Simulation summary

Crystal	Space group	System	Method	Remark	Result
Sr3CdPdO6	R-3c	-	r²SCAN shifted to the HSE06 gap	-	refractive index at long wavelengths 2.13; electronic permittivity 4.54; refractive index at 589 nm 2.21; birefringence at long wavelengths 0.085; birefringence at 589 nm 0.096; Abbe number 18
anticotunnite Li2O	-	C on the O site, in the growth limit that most favours this defect	r²SCAN with HSE06 band edges	further charges may be stable	formation energy with Fermi level in mid gap 3.65 eV
tetragonal Zn12Ag3Ti	P4/mmm, tetragonal	-	r2SCAN	-	mean Bader charge (Ti) 1.19 e; mean Bader charge (Ag) -0.37 e; mean Bader charge (Zn) -0.01 e
hexagonal In3Co2Ti3	P-62m, hexagonal	-	BLYP	-	density of states within about 0.2 eV of the Fermi level 0.561 states/eV per atom
KCuRhBr6	C2	-	r²SCAN+rVV10	-	mean electron effective mass 8.90 electron masses
GaAl2N3	Cm	N vacancy, site 2a at 0.85 0 0.82	HSE06	further charges may be stable	transition level above valence band (+3/+1) 0.62 eV; transition level below conduction band (+3/+1) 4.07 eV; transition level above valence band (+1/0) 3.63 eV; transition level below conduction band (+1/0) 1.05 eV; transition level above valence band (0/-1) 3.88 eV; transition level below conduction band (0/-1) 0.80 eV
monoclinic PaHgCuTe3	P21/m, monoclinic	-	HSE06	-	computed band gap 0.87 eV
cubic CoSe2	Pa-3	-	r2SCAN	-	absorption of a small sphere in water (400 to 700 nm) 12 μm²/μm³; absorption of a small sphere in water (700 to 1350 nm) 6.9 μm²/μm³
C12H28O4P2S4	P-1	-	r²SCAN+rVV10 shifted to the HSE06 gap	-	refractive index at long wavelengths 1.71; electronic permittivity 2.91; refractive index at 589 nm 1.74; birefringence at long wavelengths 0.211; birefringence at 589 nm 0.252; Abbe number 30
Zr (0001) deposited on Bi2GeTe4 (0001)	-	-	r²SCAN+rVV10	-	shortest distance across 2.79 Å
monoclinic In2Mg	P2/m, monoclinic	-	r2SCAN	-	colour CIELAB (L*) 95; colour CIELAB (a*) 0.00; colour CIELAB (b*) 0.00; colour CIELAB (C*) 0.00
hexagonal ZnTi3B4	P-6m2, hexagonal	-	r2SCAN	-	density 4.91 g/cm³; energy above competing phases 66 meV/atom; cohesive energy 5.88 eV/atom; states at Fermi level 0.29 per eV per atom
Al2CO	Pna21	-	HSE06	-	computed band gap 3.93 eV
alpha-AlCaF5	C2/c, monoclinic	-	r2SCAN	-	vibrational free energy (50 K) 60 meV/atom; vibrational free energy (100 K) 58 meV/atom; vibrational free energy (200 K) 48 meV/atom; vibrational free energy (298 K) 30 meV/atom; vibrational free energy (600 K) -62 meV/atom; vibrational free energy (1000 K) -240 meV/atom
CaAu6Al3	P1	-	r2SCAN	-	unscreened plasma energy of free electrons 4.38 eV; least unscreened plasma energy over polarisations 4.18 eV; plasmonic quality −ε1/ε2 at 633 nm 0.89; sunlight absorbed by an opaque piece 28 %; daylight through a 10 nm film 26 %; width of hyperbolic range 0.00 eV
monoclinic TiGeO4	P21/c, monoclinic	O-site vacancy, 4e site (0.35, 0.7, 0.66)	r²SCAN with HSE06 band edges	further charges may be stable	transition level above valence band (+2/0) 2.87 eV; transition level below conduction band (+2/0) 0.35 eV